Computed values

monoclinic antimony(III) sulfide (Sb<sub>2</sub>S<sub>3</sub>) in P2<sub>1</sub>/m
functional: SOGGA
unit cell volume (Z = 2): 258.8 Å³

orthorhombic RbMgAuSe<sub>2</sub> in Cmme
functional: DFT (r2SCAN)
unit cell volume (20 atoms): 571.3 Å³

Cu2SiTe2Se in Cc
functional: r²SCAN+rVV10
unit cell volume (24 atoms): 571.7 Å³
volume per atom: 23.82 Å³

EuLuV2Se8 in I-4m2
functional: DFT (PBEsol)
unit cell volume: 648.0 Å³
number of formula units Z: 2

hexagonal barium rhenium hydride (BaReH<sub>9</sub>) in P6<sub>3</sub>/mmc
functional: DFT-LDA
unit cell volume: 209.4 Å³
number of atoms in the cell: 22

cubic Ba<sub>4</sub>Au<sub>3</sub>Ge<sub>20</sub> in Pm-3n
functional: AM05
unit cell volume (54 atoms): 1257 Å³

tetragonal RhAgCd<sub>4</sub> in I4/mmm
functional: MACE-MPA-0 (machine-learned potential)
unit cell volume (12 atoms): 277.8 Å³

trigonal Cd<sub>7</sub>Sn<sub>2</sub> in P-31m
functional: MACE-MPA-0 (machine-learned potential)
unit cell volume: 220.1 Å³
number of atoms in the cell: 9

cubic GeF<sub>3</sub> in Fm-3m
functional: PET-MAD-S 1.6 (machine-learned potential)
unit cell volume (Z = 8): 532.1 Å³

tetragonal LaAlS<sub>3</sub> in I-4m2
functional: PET-OMat-S+D3(BJ) (machine-learned potential)
unit cell volume (10 atoms): 254.6 Å³

rhombohedral In<sub>5</sub>AlN<sub>6</sub> in R3
functional: GFN1-xTB (tight binding)
unit cell volume (hexagonal axes, Z = 3): 594.0 Å³
volume per atom: 16.50 Å³

hexagonal Sc<sub>2</sub>SbTe in P-6m2
functional: DFT (PBEsol)
unit cell volume: 99.67 Å³
number of atoms in the cell: 4
volume per atom: 24.92 Å³